Simulation summary

r2SCAN+SOC gives LaRu2B2(0 1 0) (Fddd) (film thickness 9.1 Å) (remark: doubtful: it includes the strain energy of another functional's geometry) a surface energy of 2.01 J/m².

r2SCAN with HSE06 band edges predicts that Ge on La's site in LaGeBO5 (P31) has a transition level above valence band (+1/-1) of 2.01 eV and a transition level below conduction band (+1/-1) of 4.08 eV.

DFT-r2SCAN predicts that C4H10Cl4HfSe2 (P21) has a r2SCAN gap without the coupling of 3.78 eV.

DFT-r2SCAN gives IrPt (R-3m) a states at the Fermi level per eV per atom of its element (Ir 5d) of 1.16 and a states at the Fermi level per eV per atom of its element (Pt 5d) of 1.19.

PET-OMat-S (machine-learned potential) gives Na2CaMgAs2 (P-4m2) a lowest optical phonon at the zone centre (negative if imaginary) of 18.35 cm⁻¹.

r2SCAN with HSE06 band edges gives O on F's site in Ca2NF (Fd-3m) (in the growth that favours it most) (remark: further charges may be stable) a formation energy with Fermi level at valence band top (charge -1) of 1.56 eV.

the study of adsorption in HSE06 (starting from r2SCAN's structures) predicts that the (001) surface of TiNi6Sb (P4/mmm) has an adsorption energy of OH by HSE06 of -0.64 eV, an adsorption energy of Cl by HSE06 of -2.11 eV and an adsorption energy of Cl less that of OH by HSE06 of -1.47 eV.

DFT-HSE06 gives Ba2ZrRuO6 (Fm-3m) a computed least direct gap of 1.68 eV.

DFT-HSE06 gives Cs3Cu5O4 (P21/c) a computed band gap of 3.10 eV.

r2SCAN with HSE06 band edges gives a vacancy on the zirconium sublattice in Sr2Zr3O8 (C2/m) (lattice site 4h, frac. coords 0 0.26 0.5, in the growth limit where the defect forms most readily) (remark: further charges may be stable) a formation energy with Fermi level at valence band top (charge -2) of 9.43 eV, a formation energy with Fermi level at valence band top (charge -3) of 12.00 eV and a formation energy with Fermi level at valence band top (charge -4) of 14.20 eV.

DFT-HSE06 gives α-CdSO4 (Pmn21) a computed least direct gap of 5.57 eV and a computed band gap with spin-orbit coupling of 5.26 eV.

r2SCAN+U gives Mg14NiMnO16 (P4/mmm) a mean on site force constant (Mg) of 186 N/m, a mean on site force constant (Ni) of 205 N/m, a mean on site force constant (Mn) of 195 N/m and a mean on site force constant (O) of 194 N/m.